PET-OMAD-S (machine-learned potential) run on chalcopyrite LiInTe₂ finished: conventional cell volume (16 atoms) = 518.3 Å³, volume per atom = 32.39 Å³
RPBE run on MgGeZn₂O₄ (Pm, no. 6) finished: conventional cell volume = 111.1 Å³, number of atoms in the cell = 8, volume per atom = 13.89 Å³
DFT-r2SCAN run on CsSb₃O₄I₂ (P1, no. 1) finished: conventional cell volume = 271.4 Å³, number of formula units Z = 1, volume per atom = 27.14 Å³
DFT-r2SCAN run on rock-salt ScAs (Fm-3m, no. 225) finished: conventional cell volume (8 atoms) = 164.1 Å³
PET-OMat-S (machine-learned potential) run on cubic SrHfO3 (Pm-3m) finished: conventional cell volume = 70.85 Å³, number of atoms in the cell = 5, volume per atom = 14.17 Å³
DFT-PBE run on HfZrTiGeO8 (Pmmm) finished: conventional cell volume (Z = 1) = 138.9 Å³, volume per atom = 11.58 Å³
DFT-PBEsol run on Cu₂GeSTe₂ (Cm, no. 8) finished: conventional cell volume (Z = 2) = 279.0 Å³
DFT-PBEsol run on LaThAl₂ (Pmmn, no. 59) finished: conventional cell volume (Z = 2) = 215.5 Å³
r2SCAN+D3(BJ) run on Cs6B2SO5 (Pm) finished: conventional cell volume (14 atoms) = 449.9 Å³
r2SCAN+rVV10 run on Cu2MoSe4 (P-42m) finished: conventional cell volume = 166.3 Å³, number of atoms in the cell = 7
DFT-HSE06 run on Zr2PtNiGe2 (R3m) finished: conventional cell volume (hexagonal axes) = 325.1 Å³, number of atoms in the cell = 18
EAM (force field) run on L10 AuCu (P4/mmm) finished: conventional cell volume = 28.85 Å³, number of formula units Z = 1